Calculated properties

crystal; space group; case; theory; remark; result; experiment
RhPtTe3; R-3m; -; r2SCAN+rVV10; -; "energy above hull 30 meV/atom; cohesive energy 4.30 eV/atom; states at Fermi level 0.51 per eV per atom; unenhanced Sommerfeld coefficient 6.05 mJ/(mol K²); density 9.60 g/cm³; formation energy with spin-orbit coupling -0.399 eV/atom"; -
Al2Pd7Ba3; R-3m; -; DFT (r2SCAN); -; "energy above hull 10 meV/atom; cohesive energy 4.22 eV/atom; states at Fermi level 0.36 per eV per atom; unenhanced Sommerfeld coefficient 10.1 mJ/(mol K²); density 8.11 g/cm³"; -
HfS2; R-3m; -; r2SCAN+rVV10; -; "volume at 300 K 23.12 Å³/atom; density at 300 K 5.81 g/cm³; static bulk modulus 28 GPa; bulk modulus at 0 K 27 GPa; bulk modulus at 300 K 25 GPa; heat capacity at constant pressure at 300 K 67.8 J/(mol K)"; "HfS2 (P-3m1): bulk modulus 31.9 GPa; HfS2 (hexagonal, P-3m1): density 6 g/cm³"
Cu7In3; -; -; DFT (r2SCAN); -; "volume change on forming from the elements -9.40 %; heat of formation -36.6 kJ/mol; energy above competing phases -15 kJ/mol; Young's modulus 124 GPa; bulk modulus 118 GPa; shear modulus 47 GPa"; -
NbPtAu; Cmcm; (001) surface, 4.6 Å film; PBEsol+DMFT; -; electronic heat capacity coefficient γ 7.296 mJ/(mol K²); -
Ag3TeSe; R-3m; -; r2SCAN+rVV10; -; "energy above hull 169 meV/atom; cohesive energy 2.87 eV/atom; states at Fermi level 0.012 per eV per atom; unenhanced Sommerfeld coefficient 0.15 mJ/(mol K²); density 6.47 g/cm³; formation energy with spin-orbit coupling 0.076 eV/atom"; -
MnPtSe4; P2/m; -; r2SCAN+rVV10; -; "energy above hull 27 meV/atom; cohesive energy 3.94 eV/atom; states at Fermi level 0.13 per eV per atom; unenhanced Sommerfeld coefficient 1.86 mJ/(mol K²); density 7.28 g/cm³; formation energy with spin-orbit coupling -0.532 eV/atom"; -
NiPt12In3; P4/mmm; -; DFT (r2SCAN); -; "energy above hull 17 meV/atom; cohesive energy 5.33 eV/atom; states at Fermi level 0.83 per eV per atom; unenhanced Sommerfeld coefficient 31.2 mJ/(mol K²); density 18.09 g/cm³; formation energy with spin-orbit coupling -0.304 eV/atom"; -
ZnCa2Ba; P4mm; -; DFT (r2SCAN); -; "energy above hull 27 meV/atom; cohesive energy 2.02 eV/atom; states at Fermi level 0.76 per eV per atom; unenhanced Sommerfeld coefficient 7.12 mJ/(mol K²); density 3.09 g/cm³"; -
Ag3CoSc4; P4/mmm; -; PBEsol+DMFT; -; electronic heat capacity coefficient γ 19.064 mJ/(mol K²); -
Al2Cu3Ni3; Pmmm; -; DFT (r2SCAN); -; "energy above hull 24 meV/atom; cohesive energy 4.44 eV/atom; states at Fermi level 0.30 per eV per atom; unenhanced Sommerfeld coefficient 5.60 mJ/(mol K²); density 7.66 g/cm³"; -
calcite-type GaBO3; -; -; DFT (r2SCAN); -; "mean linear thermal expansion coefficient at 300 K 5.747 10⁻⁶/K; mean Grüneisen parameter at 300 K 1.240; heat capacity at constant pressure at 300 K 75.80 J/(mol K); entropy at 298.15 K 60.30 J/(mol K)"; -
ZnTaZr2; P4/mmm; -; DFT (r2SCAN); -; "energy above hull 103 meV/atom; cohesive energy 5.26 eV/atom; states at Fermi level 1.01 per eV per atom; unenhanced Sommerfeld coefficient 9.52 mJ/(mol K²); density 9.14 g/cm³; formation energy with spin-orbit coupling -0.061 eV/atom"; -
ZnNiPd6; P4/mmm; -; PBEsol+DMFT; -; electronic heat capacity coefficient γ 22.760 mJ/(mol K²); -
Al4ZnAu3Ca2; P-4m2; -; DFT (r2SCAN); -; "energy above hull 20 meV/atom; cohesive energy 3.64 eV/atom; states at Fermi level 0.40 per eV per atom; unenhanced Sommerfeld coefficient 9.3 mJ/(mol K²); density 7.06 g/cm³; formation energy with spin-orbit coupling -0.637 eV/atom"; -
RhCo4; I4/m; +2% biaxial strain in the (001) plane; PBEsol+DMFT; -; electronic heat capacity coefficient γ 72.90 mJ/(mol K²); -
InSBr; Pbca; -; r2SCAN+rVV10, harmonic, at constant volume; relaxed again to a c axis 18% shorter than its try's; harmonic heat capacity at 298 K by r2SCAN 69.9 J/(mol K); -
InPd2Sc2; Immm; -; DFT (r2SCAN); -; "energy above hull 75 meV/atom; cohesive energy 4.52 eV/atom; states at Fermi level 0.57 per eV per atom; unenhanced Sommerfeld coefficient 6.75 mJ/(mol K²); density 7.18 g/cm³"; -
VSi2; Fddd; -; DFT (r2SCAN); -; "vibrational entropy (50 K) 0.9 J/(mol K); vibrational entropy (100 K) 7.8 J/(mol K); vibrational entropy (200 K) 32.4 J/(mol K); vibrational entropy (298 K) 54.9 J/(mol K); vibrational entropy (600 K) 102.0 J/(mol K); vibrational entropy (1000 K) 139.2 J/(mol K)"; VSi2 (P6222): standard entropy 14 cal/(mol K) (298 K)
Ge; P43212; -; PET-OMAD-S (machine-learned potential); -; "lowest optical phonon at the zone centre (negative if imaginary) 29.91 cm⁻¹; mean linear thermal expansion coefficient at 300 K 11.87 10⁻⁶/K; mean Grüneisen parameter at 300 K 0.977; heat capacity at constant pressure at 300 K 23.76 J/(mol K); entropy at 298.15 K 36.23 J/(mol K)"; "Ge (Fd-3m): Grüneisen parameter 0.77 (298 K, heat capacity taken from Debye model, expansion and bulk modulus), heat capacity 23.4 J/(mol K) (293 K, listed as c_v); Ge (cubic, Fd-3m): linear thermal expansion coefficient 6.1 10⁻⁶/K, standard entropy 31.1 J/(mol K) (298 K)"
Au3ZrTe4; P-43m; -; r2SCAN+rVV10; -; "energy above hull 52 meV/atom; cohesive energy 3.81 eV/atom; states at Fermi level 0.49 per eV per atom; unenhanced Sommerfeld coefficient 9.28 mJ/(mol K²); density 8.44 g/cm³; formation energy with spin-orbit coupling -0.388 eV/atom"; -
NbP2; C2/m; -; DFT (r2SCAN); -; "isochoric heat capacity (50 K) 5.7 J/(mol K); isochoric heat capacity (100 K) 25.8 J/(mol K); isochoric heat capacity (200 K) 53.7 J/(mol K); isochoric heat capacity (298 K) 63.9 J/(mol K); isochoric heat capacity (600 K) 72.0 J/(mol K); isochoric heat capacity (1000 K) 73.8 J/(mol K)"; -
NbMoVS6; Cm; -; PBEsol+DMFT; -; electronic heat capacity coefficient γ 7.983 mJ/(mol K²); -
NbO; Pm-3m; -; r2SCAN+DMFT at 600 K, paramagnetic; -; "mass enhancement by DMFT 1.11; electronic heat capacity coefficient γ by DMFT, per formula unit 2.2 mJ/(mol K²); largest instantaneous local moment along one axis by DMFT 1.56 μB; paramagnet's largest lasting local moment along one axis by DMFT 0.10 μB; paramagnet's gap by DMFT 0.0 eV"; Sommerfeld coefficient 2.48 mJ/(mol K²) (ordered defect NaCl), band gap 0 eV (NaCl type, a metal, no gap)